DFT results

NaCl, at the r²SCAN equilibrium geometry by r2SCAN with independent particles and G0W0's gap, where absorption reaches 1 per μm -> theoretical E$_g$^opt 8.62 eV [expt.: band gap 8.6 eV (298 K)]